With r²SCAN, we obtain for orthorhombic Cu$_3$NbTe$_2$S$_2$ in Cmm2 a zz component of the S electric-field-gradient tensor in its principal axis system of -4.80 ×10²¹ V/m², a sulfur electric field gradient (EFG) asymmetry parameter of 0.08, an abs(C$_Q$) for S of 8.06 MHz and a highest zero-field quadrupole resonance frequency of the S nuclei of 4.03 MHz.
With r2SCAN+U, we obtain for monoclinic TaMo$_2$O$_8$ in Cm a zz component of the Ta electric-field-gradient tensor in its principal axis system of 10.6 ×10²¹ V/m², a tantalum electric field gradient (EFG) asymmetry parameter of 0.90, an abs(C$_Q$) for Ta of 809 MHz and a highest zero-field quadrupole resonance frequency of the Ta nuclei of 158 MHz.
Calculations on rhombohedral ordered PbSe$_{0.25}$S$_{0.75}$ in R$\bar{3}$m with r2SCAN+rVV10 yield a zz component of the Se electric-field-gradient tensor in its principal axis system of 2.84 ×10²¹ V/m² and a selenium electric field gradient (EFG) asymmetry parameter of 0.00.
With r²SCAN, we obtain for Sr2CaTaO6 in P21/c a zz component of the Sr electric-field-gradient tensor in its principal axis system of -3.96 ×10²¹ V/m², a strontium electric field gradient (EFG) asymmetry parameter of 0.16, an abs(C$_Q$) for Sr of 29.2 MHz, a highest zero-field quadrupole resonance frequency of the Sr nuclei of 4.86 MHz, a zz component of the Ca electric-field-gradient tensor in its principal axis system of -1.28 ×10²¹ V/m² and a calcium electric field gradient (EFG) asymmetry parameter of 0.66.
With r2SCAN+rVV10, we obtain for monoclinic CaCeI$_6$ in C2/c a zz component of the Ca electric-field-gradient tensor in its principal axis system of 0.172 ×10²¹ V/m², a calcium electric field gradient (EFG) asymmetry parameter of 0.74, an abs(C$_Q$) for Ca of 0.170 MHz, a highest zero-field quadrupole resonance frequency of the Ca nuclei of 0.034 MHz, a zz component of the Ce electric-field-gradient tensor in its principal axis system of 0.47 ×10²¹ V/m² and a cerium electric field gradient (EFG) asymmetry parameter of 0.08.
With r²SCAN, we obtain for tetragonal In$_2$AlP$_3$ in I$\bar{4}$m2 a zz component of the In electric-field-gradient tensor in its principal axis system of -2.18 ×10²¹ V/m², an indium electric field gradient (EFG) asymmetry parameter of 0.14, an abs(C$_Q$) for In of 40.6 MHz, a highest zero-field quadrupole resonance frequency of the In nuclei of 6.76 MHz, a zz component of the Al electric-field-gradient tensor in its principal axis system of 0.98 ×10²¹ V/m² and an aluminum electric field gradient (EFG) asymmetry parameter of 0.00.
Calculations on PbAlBrCl4 in C2/m with r2SCAN+rVV10 yield a zz component of the Pb electric-field-gradient tensor in its principal axis system of 25.0 ×10²¹ V/m², a lead electric field gradient (EFG) asymmetry parameter of 0.70, a zz component of the Al electric-field-gradient tensor in its principal axis system of -0.76 ×10²¹ V/m², an aluminum electric field gradient (EFG) asymmetry parameter of 0.38, an abs(C$_Q$) for Al of 2.71 MHz and a highest zero-field quadrupole resonance frequency of the Al nuclei of 0.791 MHz.
Calculations on trigonal Sc$_2$H$_2$BrCl$_3$ in P3m1 with r2SCAN+rVV10 yield a zz component of the Br electric-field-gradient tensor in its principal axis system of 8.13 ×10²¹ V/m², a bromine electric field gradient (EFG) asymmetry parameter of 0.00, an abs(C$_Q$) for Br of 60.7 MHz and a highest zero-field quadrupole resonance frequency of the Br nuclei of 30.4 MHz.